Calculated properties

Within r2SCAN+rVV10, monoclinic Y4AuTe2S (space group P2/m) is found to have a states at Fermi level with spin-orbit coupling of 0.53 per eV per atom.
orthorhombic Sr2HfO4 (space group Pbca) (temperature: 300) was studied in Boltzmann equation in r2SCAN, where its mean lattice thermal conductivity in r2SCAN at 300 K equals 1.9 W/(m K), its lattice thermal conductivity in its worst direction at 300 K by the Boltzmann equation in r2SCAN equals 1.61 W/(m K), its ratio of the best direction's lattice thermal conductivity to the worst's at 300 K by the Boltzmann equation in r2SCAN equals 1.27, its mean width of the phonons, as a share of their frequency, in r2SCAN at 300 K equals 6.8 % and its share of the lattice thermal conductivity that is tunnelling between modes at 300 K by the Boltzmann equation in r2SCAN equals 32.55 %.
monoclinic Rb4CuAu3O8 (space group Cm) was studied in GLLB-SC, where its theoretical smallest direct gap equals 1.690 eV.
A H interstitial (H_i) in cubic ordered Hg0.25Cd0.75S (space group P-43m) was studied in a hydrogen-like model (on r2SCAN+rVV10's band mass) (remark: a hydrogen-like estimate), where its defect's deepest level, from the nearer band edge equals 0.01 eV and its defect's donor level, below the conduction-band bottom equals 0.01 eV.
Cs2HOCl (space group P21/m) was studied in PBEsol, where its mean electron mass equals 0.39 electron masses.
the (10-10) trigonal ScMgAu2Zn2 surface (space group P-3m1) (terminated by AuZn over AuZn and, on the other side, terminated by ScMg over AuZn) was studied in r2SCAN, where its mean surface energy equals 1.42 J/m² and its mean tensile surface stress averaged over directions equals 0.3 N/m.
the (010) rhombohedral ordered Cd0.8Hg0.2Se0.4Te0.6 surface (space group R3m) (4.5 Å thick) was studied in HSEsol, where its theoretical band gap equals 2.52 eV.
Within r2SCAN, olivine Mn2GeS4 is found to have a net moment of 0.00 μB per atom.
Within r2SCAN, La4YSi2O12 (space group Cm) is found to have a volume of 13.9 Å³ per atom.
monoclinic CuAlTeSe (space group Cc) was studied in r2SCAN, where its elastic constant (C11) equals 107 GPa, its elastic constant (C12) equals 29.3 GPa, its elastic constant (C13) equals 51.5 GPa, its elastic constant (C22) equals 106 GPa, its elastic constant (C23) equals 51.3 GPa and its elastic constant (C33) equals 88.7 GPa.
monoclinic Cs3LaDy2Se6 (space group C2/m) was studied in r2SCAN+rVV10, where its mean electron mass equals 0.51 electron masses.
Within r2SCAN+rVV10, orthorhombic Y7IrSe5 (space group Cmc21) is found to have a states at the Fermi level per eV per atom of its element (Y 4d) of 0.56, a states at the Fermi level per eV per atom of its element (Ir 5d) of 0.21 and a states at the Fermi level per eV per atom of its element (Se 4p) of 0.069.
Pt substituting for Ni at the NiGe(212)/Ge(001) interface (2D concentration of 1.55×10¹⁴ atoms per cm²) was studied in HSE06 (remark: the contact is strongly strained; an idealized interface; the same calculation in r2SCAN failed its lab check), where its segregation energy (from the interior of NiGe) equals -0.15 eV.
Within r2SCAN, tetragonal Ni4RuAl5 (space group P4/mmm) is found to have a states at the Fermi level of 0.45 per eV per atom.
monoclinic ZnCrSnF6 (space group Cc) was studied in r2SCAN+U, where its site moments (Cr) equals 3.06 μB.
Within r2SCAN+SOC, tetragonal Ga4GeSb2Te (space group I-42m) (remark: doubtful: the gap is so narrow that the bands may be inverted) is found to have a mean electron mass of 0.02 electron masses.
Ti5NiSb2 (space group I4/mcm) was studied in r2SCAN, where its sizes of spin moments (with spin-orbit coupling, Ni) equals 0.37 μB and its net spin moment (with spin-orbit coupling) equals 2.50 μB per formula unit.
a-Ge34Se43Si23 was studied in r2SCAN+rVV10 (remark: a learned potential made the glass), where its mean Born charge (Ge) equals 1.05 e, its mean Born charge (Se) equals -1.61 e and its mean Born charge (Si) equals 1.49 e.
Within r2SCAN+rVV10, Rb2SrCaCl6 (space group P21/c) is found to have a quadrupole coupling size (Sr) of 4.01 MHz, a highest NQR line (Sr) of 0.645 MHz, a field gradient Vzz (Ca) of 0.28 ×10²¹ V/m², a field gradient's asymmetry (Ca) of 0.55, a quadrupole coupling size (Ca) of 0.276 MHz and a highest NQR line (Ca) of 0.057 MHz.
Within r2SCAN+U, monoclinic GaV2O4 (space group Cm) is found to have a shear modulus of 79 GPa and a Young's modulus of 209 GPa.
Within r2SCAN+rVV10, orthorhombic ZrGeTeSe3 (space group Cmc21) is found to have an electron mass within layers of 0.45 m_e, an electron density of states mass of 0.98 m_e, an effective density of conduction states at 300 K of 2.4e+19 per cm³, a distance to the next conduction band of 0.00 eV, a hole mass of 0.50 m_e and a hole mass within layers of 0.38 m_e.
BiCu2GaSe4 (space group I-42m) was studied in r2SCAN (remark: signs depend on the cell's orientation), where its second-harmonic coefficient (d14) equals -44.9 pm/V.
Within r2SCAN, tetragonal NbPt9Ga2 (space group P4/mmm) is found to have an elastic constant (C11) of 334 GPa, an elastic constant (C12) of 198 GPa, an elastic constant (C13) of 198 GPa, an elastic constant (C33) of 326 GPa, an elastic constant (C44) of 96.1 GPa and an elastic constant (C66) of 105 GPa.
An Al dopant on a Si site (Al_Si) in olivine-type Mg2SiS4 was studied in r2SCAN with HSE06 band edges (remark: further charges may be stable), where its emission width at 300 K (electron capture at charge 0) equals 0.49 eV.